First-principles data

Sc4In3N7 (R-3m) by vdW-DF2 (remark: doubtful: it includes the strain energy of another functional's geometry) → formation energy per atom -0.91 eV per atom
La6Zn3Al (P2_1/m) by r2SCAN → principal EFG component V_zz at the Al site -0.78 ×10²¹ V/m², EFG asymmetry parameter η at the Al site 0.99, size of the Al NMR quadrupolar coupling C_Q 2.77 MHz, Al NQR frequency ν_NQR (highest line) 0.734 MHz
RhAu (Fddd) by PBEsol → DOS near E_F (about ±0.4 eV) 1.260 states/eV per atom, spin polarization ratio near the Fermi energy -6.26 %, maximum local spin moment 0.741 μ_B
LaSc3Al8 (R3m) by r2SCAN → per-atom electron population of the occupied La(5d) states 2.7, E_F-referenced center of mass of the occupied La 5d partial DOS -2.12 eV, per-atom electron population of the occupied La(4f) states 0.2, E_F-referenced center of mass of the occupied La 4f partial DOS -1.38 eV, per-atom electron population of the occupied Sc(3d) states 1.8, E_F-referenced center of mass of the occupied Sc 3d partial DOS -1.39 eV
monoclinic Ga2S3 (Cc), antisite Ga on the S sublattice (Ga_S), Wyck. 4a, frac. coords. 0.2 0.09 0.63 by HSE06 (remark: further charges may be stable) → transition level ε(+/3+) measured from the VBM 0.61 eV, transition level ε(+/3+) measured down from the CBM 2.34 eV, transition level ε(0/+) measured from the VBM 1.75 eV, transition level ε(0/+) measured down from the CBM 1.19 eV, transition level ε(-/0) measured from the VBM 2.04 eV, transition level ε(-/0) measured down from the CBM 0.91 eV
Rb2Te2Se3 (C2/m) by HSE06 → calculated energy gap including spin-orbit interaction 0.00 eV
niobium trialuminide deposited on 3C-SiC (110) by r2SCAN → interfacial energy 2.72 J/m2
HgP2 (P-3m1) by r²SCAN+SOC → energy separation of the spin-split valence bands 0.00 meV, valence-band spin-splitting constant 0.00 eV Å, conduction-band spin splitting 0.00 meV, conduction-band spin-splitting constant α 0.00 eV Å
HfZrP2S2 (Imm2) by r2SCAN → mass density 6.115 g cm⁻³, average nearest-neighbor distance ⟨d_NN⟩ 2.473 Å, a-axis lattice constant 3.561 Å, b 4.895 Å, c-axis lattice parameter 12.33 Å, ⟨d_NN⟩ (P site, 6-fold coordination) 2.662 Å
LiSr2NTe (P4/mmm) by PBEsol (remark: without LO-TO splitting) → top zone-centre optical mode 358 1/cm
chalcopyrite LiInS2 (I-42d) by PET-OMAD-S (machine-learned potential) → wavenumber of the lowest-lying optical phonon at the Brillouin zone centre (negative if imaginary) 82.32 1/cm
Cs3U3NpS8 (R-3m) by r²SCAN+rVV10 → per-atom electron population of the occupied Np(5f) states 4.1, E_F-referenced center of mass of the occupied Np 5f partial DOS -1.17 eV, per-atom electron population of the occupied S(3p) states 4.7, E_F-referenced center of mass of the occupied S 3p partial DOS -3.71 eV
FeB-type ZrGe by r2SCAN → electrical resistivity along the a axis at 300 K 29 micro-ohm cm, ρ (I ∥ b) at 300 K 27 micro-ohm cm, resistivity ρ_c at T = 300 K 25 micro-ohm cm [experimental value: resistivity 61.8 μΩ cm (298 K)]
YbFe2P2 (I4/mmm) by r2SCAN → R(450 nm) 42 %, R(550 nm) 44 %, R(633 nm) 47 %, R(650 nm) 47 %
orthorhombic nickel monosilicide (111) on top of NaCl-type ThGe (100) by r²SCAN+rVV10 → interfacial work of separation 2.76 J/m2, d_min (film–substrate) 2.33 Å, Φ(film) − Φ(substrate) 0.624 eV
Ca5(AsO4)3F (P-1), (100) surface, ending in half a plane of Ca over 2 O, O and Ca3As3O4F, from the bulk band edges by r2SCAN → valence band maximum below the vacuum level 6.48 eV
CrSn2F6 (P-1) by HSE06 → largest sphere-integrated Cr moment magnitude 3.12 μ_B
rhombohedral HoOF by r²SCAN+rVV10 → mass density 8.76 g cm⁻³, E_compound − E_competing phases -34 meV per atom [experimental value: HoOF (phase not stated): density 8.4 g/cm³]
AgGaS2 (Pna21), at 300 K by r2SCAN → lattice thermal conductivity κ_L of an individual 100 nm crystallite along the a axis 0.66 W/m-K, b-axis lattice thermal conductivity of a single 100 nm grain 0.68 W/m-K, lattice thermal conductivity along the c axis within a single 100 nm grain 0.75 W/m-K
AcCr4Am3O12 (Pm) by r²SCAN+U → Bader partial charge averaged over Cr sites 1.85 e, Bader partial charge averaged over Ac sites 2.26 e, Bader partial charge averaged over Am sites 2.08 e, Bader partial charge averaged over O sites -1.33 e
Sr2DyNbO6 (P2_1/c), F replacing O (F_O), Wyckoff position 4e at (0.18, 0.02, 0.27) by HSE06 (remark: further charges may be stable; 4f levels left out) → transition level ε(0/+) measured from the VBM 4.49 eV, transition level ε(0/+) measured down from the CBM 0.38 eV
KAuAl2O4 (P-3m1), superlattice with a 2 + 2 repeat by r2SCAN → formation energy per atom -2.24 eV per atom
Rb2Cu2TiS4 (P4_2/mcm), Mg replacing Cu (Mg_Cu) by HSE06 (remark: further charges may be stable) → transition level ε(0/+) measured from the VBM 1.71 eV, transition level ε(0/+) measured down from the CBM 0.92 eV, transition level ε(-/0) measured from the VBM 2.25 eV, transition level ε(-/0) measured down from the CBM 0.39 eV
BaCdPoO (P6_3mc) by r²SCAN+rVV10 → E_above_hull 0.0 meV per atom, cohesive energy E_c 3.84 eV per atom, mass density 6.79 g cm⁻³, DFT+SOC formation energy -1.580 eV per atom
Pd2Ag5Au2 (P-1) by r2SCAN → formation energy per atom -0.10 eV per atom
TaTiCo3Cu (R3m) by r²SCAN+rVV10 (remark: doubtful: the cells may be in different spin or electronic states, so their differences needn't come from the stated change) → formation energy per atom -0.04 eV per atom
C12H8Cu3N14O6 (P-1) by r²SCAN+rVV10 → hole mass 25° off [111] 4.2 mₑ, hole mass 7° off [1−11] 11 mₑ, hole mass 17° off [1−1−1] 39 mₑ
Co3H (P63/mmc) by r2SCAN → mass density 8.74 g cm⁻³, cohesive energy E_c 4.08 eV per atom, DOS(E_F) 0.56 per eV per atom
Sr3Ga2N4 (Pnna), holes by r²SCAN+SOC → Seebeck coefficient α for a doping density of 1e+18/cm³ at 300 K 752 uV/K, Seebeck coefficient α for a doping density of 1e+19/cm³ at 300 K 554 uV/K, Seebeck coefficient α for a doping density of 1e+20/cm³ at 300 K 356 uV/K, Seebeck coefficient α for a doping density of 1e+21/cm³ at 300 K 162 uV/K
Cs2CeIn2As4 (C2/m) by r²SCAN+rVV10 → E_above_hull 5 meV per atom, cohesive energy E_c 3.41 eV per atom, mass density 5.43 g cm⁻³
Sr2MnGaTe5 (Cmc2_1) by r²SCAN+rVV10 → average vibrational frequency of the strontium atoms 99 1/cm, average vibrational frequency of the manganese atoms 146 1/cm, average vibrational frequency of the gallium atoms 161 1/cm, average vibrational frequency of the tellurium atoms 92 1/cm
NaH (Fm-3m) by HSE06 → calculated smallest valence-to-conduction band gap at the same k-point 5.816 eV